- ZnSnGeO5 (C2/c): HSE06 hybrid DFT cell volume V (32 atoms) 415.7 Å³
- face-centered cubic Er: PET-OMat-S (machine-learned potential) (remark: not the ground state) cell volume V 121.6 Å³, number of atoms in the cell 4
- LaSi2TaO8 (I-4m2): PBEsol+U cell volume V (Z = 2) 282.0 Å³
- HfH (P-3m1): DFT (PBEsol) cell volume V 48.08 Å³, number of atoms in the cell 4